{"compound": "MnCo3N", "space_group": "Pm-3m", "method": "r²SCAN", "ħω_p [eV]": 2.93, "Fermi velocity vF (rms) [×10⁵ m/s]": 3.97, "product of electrical resistivity ρ and carrier mean free path λ [×10⁻¹⁶ Ω m²]": 23.6, "current spin polarization [%]": 33}
{"compound": "Ni5Al6", "space_group": "Immm", "method": "rev-vdW-DF2", "calculated energy band gap [eV]": 0.00}